DFT results

[DFT (PBEsol)] LaRh2GaGe (I4mm): ab-plane ρ × λ = 21.85 10⁻¹⁶ Ω m², out-of-plane (c-axis) ρλ product = 8.503 10⁻¹⁶ Ω m², Hill-averaged Poisson ratio = 0.285, polycrystalline longitudinal elastic wave velocity vl = 4.868 km s⁻¹, aggregate shear-wave velocity VS = 2.671 km s⁻¹, ΘD (elastic) = 336.4 K
[r2SCAN meta-GGA] Sr2Ag2AsP (P-6m2): volume per atom = 24.1 Å³ per atom
[r2SCAN+rVV10] ZnAl2Te3Se (P1): second-order elastic constant C44 = 33.0 GPa, second-order elastic constant C55 = 33.0 GPa, second-order elastic constant C66 = 32.0 GPa, second-order elastic constant C14 = 0.3 GPa, second-order elastic constant C15 = -4.3 GPa, second-order elastic constant C16 = 3.2 GPa
[r2SCAN meta-GGA] Bi2MgO5 (Cmcm): E_form = -1.44 eV/atom